First-principles data

| Crystal | Symmetry | Theory | Result |
|---|---|---|---|
| Al5 Cu6 | Cmmm, orthorhombic | r2SCAN | unit cell volume 295.0 Å³; number of atoms in the cell 22; volume per atom 13.41 Å³ |
| Rh2 Si1 | Pnma, orthorhombic | OFR2 | unit cell volume 156.4 Å³; number of formula units Z 4 |
| Ge1 La5 Sn2 | Pbam, orthorhombic | r2SCAN | unit cell volume 536.6 Å³; number of formula units Z 2 |
| Mn2Pd4GaSb | P4/mmm | r2SCAN | unit cell volume 124.9 Å³; number of formula units Z 1; volume per atom 15.61 Å³ |
| Na2FeMoO4 | P2/m | r2SCAN+U | unit cell volume (8 atoms) 89.28 Å³ |
| Lu2 S7 Si2 | C2/m, monoclinic | PBEsol | unit cell volume (22 atoms) 506.9 Å³ |
| Ge4 Rh6 Sc1 | P-6m2, hexagonal | r2SCAN | unit cell volume 165.7 Å³; number of formula units Z 1; volume per atom 15.06 Å³ |
| Sc2Bi2As3Cl3 | C2/m | PBE+D3(BJ) | unit cell volume 527.9 Å³; number of formula units Z 2 |